First-principles data

Calculations on Rb5NaSe3 in Amm2 with DD-RSH-CAM with spin-orbit coupling yield a computed band-gap energy of 3.68 eV. Calculations on BiCuTeBr₂ in #160 with HSEsol yield a computed band-gap energy of 1.59 eV. Calculations on TaMo₃S₆Se₂ in #6 (under biaxial strain of +2% in the (001) plane) with GFN1-xTB (tight binding) yield a computed band-gap energy of 0.00 eV. Calculations on Nb₂C in #164 (at 12 gigapascals) with PBE+rVV10L yield a computed band-gap energy of 0.00 eV. When NbC0.5 (alloy, orthorhombic) at ambient pressure is measured, the band gap is 0 eV (a metal, no gap). With hybrid DFT (HSE06), we obtain for Tl₃AsO₄ in #173 a computed band-gap energy of 3.21 eV. With DFT (r2SCAN), we obtain for Li₂AlSn in #123 a computed band-gap energy of 0.00 eV. With hybrid DFT (HSE06), we obtain for Li₃BiTe₃ in #161 a computed band-gap energy of 1.98 eV. Calculations on LiMnCrF₆ in #113 with r²SCAN+U yield a computed band-gap energy of 1.57 eV. With r²SCAN+rVV10, we obtain for BaCaCl2F2 in P4mm a computed band-gap energy of 5.56 eV. Calculations on Sb₂OS₂ in #11 with optB86b-vdW yield a computed band-gap energy of 0.26 eV. With HSE06@PBE, we obtain for SbPO₅ in #15 a computed band-gap energy of 4.34 eV. Calculations on Ge3SeS5 in Cc with DD-r²SCANH with spin-orbit coupling yield a computed band-gap energy of 3.83 eV. Calculations on Rb₅Au₃S₄ in #5 with r²SCAN+rVV10 yield a computed band-gap energy of 2.61 eV. With DD-RSH-CAM, we obtain for LiSmSe₂ in #166 (remark: 4f levels left out) a computed band-gap energy of 2.42 eV. With DFT (r2SCAN), we obtain for LaBC₅ in #119 a computed band-gap energy of 0.00 eV. With hybrid DFT (HSE06), we obtain for BaLu₂ZnO₅ in #71 a computed band-gap energy of 3.96 eV. Calculations on PbPdF₄ in #140 with hybrid DFT (HSE06) yield a computed band-gap energy of 3.05 eV. With DD-RSH-CAM with spin-orbit coupling, we obtain for SnP₂Se₆ in #146 a computed band-gap energy of 1.54 eV. Calculations on TeO₂ in #43 with DD-r²SCANH with spin-orbit coupling yield a computed band-gap energy of 5.17 eV. When TeO2 (amorphous) is measured, the optical gap is 3.37 eV. Calculations on MgCdZnTe3 in P3m1 with HSE06@PBE yield a computed band-gap energy of 1.81 eV. Calculations on LaLuBiO₂ in #74 with r²SCAN+rVV10 yield a computed band-gap energy of 0.00 eV. With hybrid DFT (HSE06), we obtain for RhVO4 in Pmmn a computed band-gap energy of 0.97 eV. Calculations on pyrite-type NiP₂ with DFT-PBEsol yield a computed band-gap energy of 0.00 eV. Measurements on NiP2 (monoclinic, C2/c) find a band gap of 0.5 eV (polycrystal, thermal gap extrapolated to 0 K, resistivity vs temperature). With DFT-PBEsol, we obtain for calcite CaCO₃ (under uniaxial strain of +1.5% in the [0001] direction) a computed band-gap energy of 4.98 eV.